Computed values

* triclinic C₃₄H₃₂Cl₄CuN₆O₂ in P1̄, triclinic: r2SCAN+rVV10 distance to the convex hull 284 meV atom⁻¹, E_coh per atom 4.89 eV atom⁻¹, crystallographic density Dx 1.57 g/cc
* trigonal NaMgNiAtO₆ in P312, trigonal: r2SCAN+U theoretical bandgap energy 1.27 eV
* rhombohedral ZnAlAsS in R3m, rhombohedral, Al-on-Zn antisite defect: r2SCAN with HSE06 band edges (0/+) thermodynamic transition level above the valence band edge 2.24 eV, (0/+) thermodynamic transition level below the conduction band edge 0.03 eV
* tetragonal MoPd₂Pt in I4/mmm, tetragonal: r²SCAN imaginary part of the dielectric constant due to interband transitions at 3 eV 26, imaginary part of the dielectric constant due to interband transitions at 5 eV 6.0
* α-GaN: r²SCAN theoretical bandgap energy 2.30 eV; vs experiment: band gap 3.39 eV (300 K)
* Hf4Zr4In3 in Immm: r²SCAN Hf 5d projected DOS at the Fermi level (states/eV per Hf atom) 0.63, Zr 4d projected DOS at the Fermi level (states/eV per Zr atom) 0.80, In 5s projected DOS at the Fermi level (states/eV per In atom) 0.022, In 5p projected DOS at the Fermi level (states/eV per In atom) 0.22
* triclinic C₂₀H₂₈CoN₄O₁₂ in P1̄, triclinic: r2SCAN+rVV10 mean Bader charge on nitrogen atoms -1.33 e, mean Bader charge on hydrogen atoms 0.38 e, mean Bader charge on cobalt atoms 1.45 e, mean Bader charge on carbon atoms 0.42 e, mean Bader charge on oxygen atoms -1.27 e
* rhombohedral ScMgZn₁₇ in R3m, rhombohedral: r²SCAN principal EFG component Vzz at the Sc site 0.58 ×10²¹ V/m², ηQ(Sc) 0.00, absolute value of the nuclear quadrupole coupling constant of scandium 3.06 MHz, highest NQR transition frequency for Sc 0.657 MHz, principal EFG component Vzz at the Mg site 0.76 ×10²¹ V/m², ηQ(Mg) 0.00